- Tm2Ni2Sn (P4/mbm): DFT-r2SCAN n(Tm 5d) per atom summed over filled states 2.3, centroid of the occupied Tm 5d PDOS (EF = 0) -2.47 eV, n(Ni 3d) per atom summed over filled states 8.9, centroid of the occupied Ni 3d PDOS (EF = 0) -1.82 eV, n(Sn 5s) per atom summed over filled states 1.3, centroid of the occupied Sn 5s PDOS (EF = 0) -7.95 eV
- Sc2Zr2N3 (scandium zirconium nitride) (C2/m): DFT-r2SCAN formation energy from the elements -1.79 eV atom⁻¹
- Ti2Co5ZnB2 (titanium cobalt zinc boride) (P4/mbm): DFT-r2SCAN Co–B nearest-neighbor distance 2.03 Å, Ti–B nearest-neighbor distance 2.42 Å, Co–Zn nearest-neighbor distance 2.44 Å
- Sr-La-Zn compound SrLaZn4 (P6/mmm): DFT-r2SCAN CIELAB lightness L* 79, a* value 1, CIE b* 2, C*ab 2
- TiZnBi (I4/mmm), +5.4% shear strain between [110] and [001]: DFT-HSE06 density of states N(E) averaged over approximately EF ± 0.2 eV 0.417 states/eV per atom, ΔE vs. the undeformed cell 8.346 meV atom⁻¹, τ 2.440 GPa
- Hf3ZrO8 (hafnium zirconium oxide) (Amm2), +3% biaxial strain in the (001) plane: DFT-PBEsol theoretical minimum vertical band gap 3.822 eV
- YThCrCoSi4(0 1 2) surface (Pmmn): DFT-r2SCAN work function Φ 3.00 eV
- CaGeSe2 (P4/mmm): DFT-r2SCAN zz component of the Ca electric-field-gradient tensor in its principal axis system 0.20 ×10²¹ V/m², electric field gradient asymmetry η at the calcium nucleus 0.00, unsigned quadrupole coupling constant (QCC) of Ca 0.200 MHz, highest NQR transition frequency for Ca 0.043 MHz, zz component of the Ge electric-field-gradient tensor in its principal axis system 0.55 ×10²¹ V/m², electric field gradient asymmetry η at the germanium nucleus 0.00
- TaPd2Ni (I4/mmm): EAM (force field) (remark: doubtful: it relaxed to a cell whose proportions differ from the given one's by over 8%) Hill shear modulus 35.98 GPa, E_Hill 102.2 GPa, elastic tensor component C11 258.0 GPa, elastic tensor component C12 254.0 GPa, elastic tensor component C13 165.2 GPa, elastic tensor component C33 252.4 GPa
- Y4AsP3 (Cmmm): DFT-r2SCAN DOS at the Fermi level 0.074 per eV per atom
- Sr2Pd4Bi3Sb (strontium palladium bismuth antimonide) (P-4m2): r2SCAN+rVV10 mean Bader charge on strontium atoms 1.44 e, mean Bader charge on palladium atoms -0.67 e, mean Bader charge on bismuth atoms -0.03 e, mean Bader charge on antimony atoms -0.13 e
- amorphous Ga27Ge5Te47Se21: r2SCAN+rVV10 (remark: a learned potential made the glass; this method failed its lab check; its conductivities tend to be low) thermal conductivity (Allen-Feldman, 600 K) 0.141 W/mK
- K3PaSn2Te6 (C2/m): r2SCAN+rVV10 mean Bader charge on potassium atoms 0.79 e, mean Bader charge on protactinium atoms 1.91 e, mean Bader charge on tin atoms 0.77 e, mean Bader charge on tellurium atoms -0.97 e
- SrGa2O4 (P21/c), F on O's site, site 4e at 0.19 0.72 0.42: r2SCAN with HSE06 band edges N_unpaired (q = +1) 0.00, N_unpaired (q = 0) 1, N_unpaired (q = -1) 0.00
- hexagonal perovskite caesium magnesium chloride: r2SCAN+U bulk modulus B0 17 GPa
- YNiHgGe2 (yttrium nickel mercury germanide) (I-4m2), +1.5% biaxial strain in the (001) plane: DFT-HSE06 density of states N(E) averaged over approximately EF ± 0.2 eV 0.193 states/eV per atom, ΔE vs. the undeformed cell 4.113 meV atom⁻¹, direction-averaged in-plane stress σip (positive for tension) 2.188 GPa
- CaFe3F9 (P21/m): r2SCAN+U average Bader volume per Ca atom 11.5 Å^3, average Bader volume per Fe atom 9.0 Å^3, average Bader volume per F atom 14.0 Å^3
- Sc-Fe-Sn compound Sc12Fe6Sn (Im-3), neutral Sc monovacancy, Sc-rich: DFT-r2SCAN E_f 0.64 eV
- Cs-Rb-K-Bi compound Cs4RbKBi2 (P-6m2): r2SCAN+rVV10 effective mass of conduction electrons within the a–b plane 0.18 m_0, electron effective mass me* along the c direction 0.15 m_0
- LiMgP (lithium magnesium phosphide) (P6_3mc): PET-OMat-S (machine-learned potential) wavenumber of the lowest-lying optical phonon at the Brillouin zone centre (negative if imaginary) 119.5 1/cm, directionally averaged lattice thermal conductivity κL at 300 K 6.007 W/mK, κ_lat ⊥ c at 300 K 6.124 W/mK, c-axis lattice thermal conductivity at 300 K 5.774 W/mK, Tr(κL)/3 at 300 K with zero isotopic mass variance 6.073 W/mK
- ScNb2Pt9 (P4/mmm): DFT-r2SCAN formation energy from the elements -0.80 eV atom⁻¹
- ScSbSe3 (P2_1/m): r2SCAN+SOC (remark: The undoped crystal's own electrons and holes change the coefficient by 10 μV/K or more up to 10¹⁸ per cm³ at 900 K, and the second set's often at heavier doping and lower temperature too. Those values hang on the gap, and on giving electrons and holes the same relaxation time. r2SCAN usually makes a gap too narrow. HSE06 gives these bands a gap of 1.08 eV) thermopower S (undoped, best-conducting direction, 600 K) -342 μV/K, thermopower S (undoped, best-conducting direction, 900 K) -195 μV/K, Seebeck coefficient α without doping (second most conductive axis, T = 600 K) 381 μV/K, Seebeck coefficient α without doping (second most conductive axis, T = 900 K) 295 μV/K, intrinsic thermopower along the third most conductive direction at 600 K 672 μV/K, intrinsic thermopower along the third most conductive direction at 900 K 463 μV/K
- MgRu2Si2 (magnesium ruthenium silicide) (P4/mbm): DFT-r2SCAN ρ × λ (worst axis) 14.8 ×10⁻¹⁶ Ω m²
- Co-Pt-Ni compound CoPtNi2 (I-4m2), (1 0 0) slab, 9.0 Å film: DFT-HSE06 (remark: doubtful: the run may have ended in a false, metastable or unconverged electronic or spin state) density of states N(E) averaged over approximately EF ± 0.2 eV 0.224 states/eV per atom, spin polarisation of the electronic states near the Fermi level -9.44 %, max. atomic spin moment ms 2.403 μB
- ZnPdO3 (zinc palladium oxide) (R-3): r2SCAN+rVV10 shear modulus of elasticity 53 GPa, tensile modulus 146 GPa
- CsYCr2O8 (P-3m1): DFT-r2SCAN mean Bader charge on cesium atoms 0.93 e, mean Bader charge on yttrium atoms 2.34 e, mean Bader charge on chromium atoms 2.22 e, mean Bader charge on oxygen atoms -0.96 e
- CaAlB3O7 (Cmme): DFT-r2SCAN zz component of the Ca electric-field-gradient tensor in its principal axis system 3.50 ×10²¹ V/m², electric field gradient asymmetry η at the calcium nucleus 0.78, unsigned quadrupole coupling constant (QCC) of Ca 3.45 MHz, highest NQR transition frequency for Ca 0.691 MHz, zz component of the Al electric-field-gradient tensor in its principal axis system -3.51 ×10²¹ V/m², electric field gradient asymmetry η at the aluminum nucleus 0.53
- Sr4BiS2 (strontium bismuth sulfide) (Cmcm): r2SCAN+rVV10 zz component of the Bi electric-field-gradient tensor in its principal axis system -36.5 ×10²¹ V/m², electric field gradient asymmetry η at the bismuth nucleus 0.46, unsigned quadrupole coupling constant (QCC) of Bi 373 MHz, highest NQR transition frequency for Bi 61.0 MHz, zz component of the S electric-field-gradient tensor in its principal axis system 1.39 ×10²¹ V/m², electric field gradient asymmetry η at the sulfur nucleus 0.40
- SrY2O4 (Cmcm), (001) surface, ending in O over Y, from the bulk band edges: DFT-r2SCAN E_vac − E_VBM 5.47 eV
- barium zinc oxysulfide (Cmcm), neutral Zn monovacancy, Zn-rich: DFT-r2SCAN E_f 4.21 eV
- K3NaPd2F9 (potassium sodium palladium fluoride) (P-3m1): r2SCAN shifted to the HSE06 gap theoretical offset of the absorption onset above the band gap 0.02 eV, photon energy at which the direct absorption coefficient reaches 10 μm⁻¹ 1.42 eV, ideal solar conversion efficiency of a 0.5 micron thick PV cell without phonon-assisted absorption 27.2 %
- Ag2PuS3 (silver plutonium sulfide) (Immm): DFT-r2SCAN Pu-projected spin moment magnitude from a calculation with spin-orbit coupling 4.02 μB, net μ_spin (SOC) 3.90 μB per formula unit